Calculated properties

r2SCAN+rVV10 run on glassy Al2O3–HfO2 (37.9 mol% Al2O3, 62.1 mol% HfO2) (remark: a learned potential made the glass; this method failed its lab check; its conductivities tend to be low) finished: κAF at 100 K = 0.376 W/m·K, κAF at 150 K = 0.565 W/m·K, κAF at 200 K = 0.717 W/m·K, κAF at 250 K = 0.832 W/m·K, κAF at 400 K = 1.03 W/m·K, κAF at 500 K = 1.09 W/m·K